{"compound": "Gd₃PdAl₃Ge₂", "space_group": "P6̄2m, hexagonal", "method": "DFT-r2SCAN", "Vzz(Ge) [×10²¹ V/m²]": -11.5, "germanium electric field gradient (EFG) asymmetry parameter": 0.02, "magnitude of the Ge quadrupole coupling constant [MHz]": 54.3, "highest nuclear quadrupole resonance frequency of germanium [MHz]": 9.05}
{"compound": "TiTaCrRu", "space_group": "P4mm", "method": "DFT-r2SCAN", "Vzz(Ti) [×10²¹ V/m²]": -0.47, "titanium electric field gradient (EFG) asymmetry parameter": 0.00, "magnitude of the Ti quadrupole coupling constant [MHz]": 2.81, "highest nuclear quadrupole resonance frequency of titanium [MHz]": 0.601, "Vzz(Ta) [×10²¹ V/m²]": 0.40, "tantalum electric field gradient (EFG) asymmetry parameter": 0.00}
{"compound": "Pb₂LuAl₃O₈", "space_group": "Pn3̄m, cubic", "method": "DFT-r2SCAN", "Vzz(Pb) [×10²¹ V/m²]": -38.3, "lead electric field gradient (EFG) asymmetry parameter": 0.00, "Vzz(Lu) [×10²¹ V/m²]": -27.2, "lutetium electric field gradient (EFG) asymmetry parameter": 0.00, "magnitude of the Lu quadrupole coupling constant [MHz]": 2296, "highest nuclear quadrupole resonance frequency of lutetium [MHz]": 492}
{"compound": "RbNaWS₄", "space_group": "P2₁/m, monoclinic", "method": "r2SCAN+rVV10", "Vzz(Rb) [×10²¹ V/m²]": -1.95, "rubidium electric field gradient (EFG) asymmetry parameter": 0.60, "magnitude of the Rb quadrupole coupling constant [MHz]": 6.29, "highest nuclear quadrupole resonance frequency of rubidium [MHz]": 3.33, "Vzz(Na) [×10²¹ V/m²]": 0.49, "sodium electric field gradient (EFG) asymmetry parameter": 0.41}
{"compound": "Cr₂Ru₂N", "space_group": "R3̄m, rhombohedral", "method": "DFT-r2SCAN", "Vzz(Cr) [×10²¹ V/m²]": -1.62, "chromium electric field gradient (EFG) asymmetry parameter": 0.84, "magnitude of the Cr quadrupole coupling constant [MHz]": 5.86, "highest nuclear quadrupole resonance frequency of chromium [MHz]": 3.26, "Vzz(Ru) [×10²¹ V/m²]": 0.97, "ruthenium electric field gradient (EFG) asymmetry parameter": 0.95}
{"compound": "Sr₂LaTaN₄", "space_group": "Pmn2₁, orthorhombic", "method": "DFT-r2SCAN", "Vzz(Sr) [×10²¹ V/m²]": -5.47, "strontium electric field gradient (EFG) asymmetry parameter": 0.26, "magnitude of the Sr quadrupole coupling constant [MHz]": 40.3, "highest nuclear quadrupole resonance frequency of strontium [MHz]": 6.69, "Vzz(La) [×10²¹ V/m²]": -7.24, "lanthanum electric field gradient (EFG) asymmetry parameter": 0.83}
{"compound": "RbTlSnCl₆", "space_group": "P3̄1c, trigonal", "method": "r2SCAN+rVV10", "Vzz(Sn) [×10²¹ V/m²]": 0.36, "tin electric field gradient (EFG) asymmetry parameter": 0.00, "Vzz(Cl) [×10²¹ V/m²]": 17.7, "chlorine electric field gradient (EFG) asymmetry parameter": 0.14, "magnitude of the Cl quadrupole coupling constant [MHz]": 34.9, "highest nuclear quadrupole resonance frequency of chlorine [MHz]": 17.5}
{"compound": "InMoS2", "space_group": "P63/mmc", "method": "r2SCAN+rVV10", "Vzz(In) [×10²¹ V/m²]": 21.2, "indium electric field gradient (EFG) asymmetry parameter": 0.00, "magnitude of the In quadrupole coupling constant [MHz]": 396, "highest nuclear quadrupole resonance frequency of indium [MHz]": 66.1, "Vzz(Mo) [×10²¹ V/m²]": -5.60, "molybdenum electric field gradient (EFG) asymmetry parameter": 0.00}
{"compound": "NbPd5P", "space_group": "P4/mmm", "method": "DFT-r2SCAN", "Vzz(Nb) [×10²¹ V/m²]": 5.27, "niobium electric field gradient (EFG) asymmetry parameter": 0.00, "magnitude of the Nb quadrupole coupling constant [MHz]": 40.8, "highest nuclear quadrupole resonance frequency of niobium [MHz]": 6.80, "Vzz(P) [×10²¹ V/m²]": 3.60, "phosphorus electric field gradient (EFG) asymmetry parameter": 0.00}
{"compound": "NaTlBe2F6", "space_group": "C2/c", "method": "DFT-r2SCAN", "Vzz(Na) [×10²¹ V/m²]": 1.09, "sodium electric field gradient (EFG) asymmetry parameter": 0.45, "magnitude of the Na quadrupole coupling constant [MHz]": 2.73, "highest nuclear quadrupole resonance frequency of sodium [MHz]": 1.41, "Vzz(Tl) [×10²¹ V/m²]": 3.48, "thallium electric field gradient (EFG) asymmetry parameter": 0.05}
{"compound": "Pr₃Co₄Sn₁₃", "space_group": "Pm3̄n, cubic", "method": "DFT-r2SCAN", "Vzz(Co) [×10²¹ V/m²]": 1.80, "cobalt electric field gradient (EFG) asymmetry parameter": 0.00, "magnitude of the Co quadrupole coupling constant [MHz]": 18.3, "highest nuclear quadrupole resonance frequency of cobalt [MHz]": 3.92}
{"compound": "K₂LiPuCl₅", "space_group": "Cmc2₁, orthorhombic", "method": "r2SCAN+U", "Vzz(Li) [×10²¹ V/m²]": 0.108, "lithium electric field gradient (EFG) asymmetry parameter": 0.39, "magnitude of the Li quadrupole coupling constant [MHz]": 0.105, "highest nuclear quadrupole resonance frequency of lithium [MHz]": 0.054}
{"compound": "Sr₂NiGe", "space_group": "R3m, rhombohedral", "method": "r2SCAN+rVV10", "Vzz(Ni) [×10²¹ V/m²]": 3.51, "nickel electric field gradient (EFG) asymmetry parameter": 0.00, "magnitude of the Ni quadrupole coupling constant [MHz]": 13.8, "highest nuclear quadrupole resonance frequency of nickel [MHz]": 6.88, "Vzz(Ge) [×10²¹ V/m²]": 3.96, "germanium electric field gradient (EFG) asymmetry parameter": 0.00}
{"compound": "Rb2LiRh3F12", "space_group": "R-3m", "method": "DFT-r2SCAN", "Vzz(Rb) [×10²¹ V/m²]": 1.04, "rubidium electric field gradient (EFG) asymmetry parameter": 0.00, "magnitude of the Rb quadrupole coupling constant [MHz]": 3.36, "highest nuclear quadrupole resonance frequency of rubidium [MHz]": 1.68, "Vzz(Li) [×10²¹ V/m²]": 0.00, "Vzz(Rh) [×10²¹ V/m²]": -10.9}
{"compound": "Ca₅Cu₂Ga", "space_group": "I4/mcm, tetragonal", "method": "DFT-r2SCAN", "Vzz(Cu) [×10²¹ V/m²]": -2.31, "copper electric field gradient (EFG) asymmetry parameter": 0.47, "magnitude of the Cu quadrupole coupling constant [MHz]": 12.3, "highest nuclear quadrupole resonance frequency of copper [MHz]": 6.37, "Vzz(Ga) [×10²¹ V/m²]": 1.07, "gallium electric field gradient (EFG) asymmetry parameter": 0.00}
{"compound": "ZnPtTaO₆", "space_group": "P4₂nm, tetragonal", "method": "DFT-r2SCAN", "Vzz(Zn) [×10²¹ V/m²]": 1.95, "zinc electric field gradient (EFG) asymmetry parameter": 0.79, "magnitude of the Zn quadrupole coupling constant [MHz]": 5.75, "highest nuclear quadrupole resonance frequency of zinc [MHz]": 1.58, "Vzz(Ta) [×10²¹ V/m²]": 10.8, "tantalum electric field gradient (EFG) asymmetry parameter": 0.42}